{"formula": "InMnAgS3", "sg": "P1", "case": "(001) in-plane biaxial strain of +2%", "xc": "HSE06", "volume per atom [A^3/atom]": 24.4}
{"formula": "ordered Ga0.25Al0.75N", "sg": "R3m", "case": "under biaxial strain of +2% in the (0001) plane, other dimensions fixed", "xc": "r2SCAN", "strain energy Es [meV per atom]": 13.37, "mean in-plane stress σ∥ (positive = tensile) [GPa]": 9.905}
{"formula": "(10-11) Nb6SrK2Cl18 surface", "sg": "R-3", "case": "top layer half a layer of Sr, then Cl", "xc": "r2SCAN", "vertical relaxation of surface strontium (negative towards the centre of the slab) [angstrom]": -0.92}
{"formula": "DyCeTl2Se4", "sg": "P2/m", "xc": "r2SCAN+rVV10", "remark": "4f levels left out", "E_hull [meV per atom]": 5, "ρ [g/cm^3]": 7.18, "total magnetic moment without the Dy 4f contribution [μB per formula unit]": 0.00}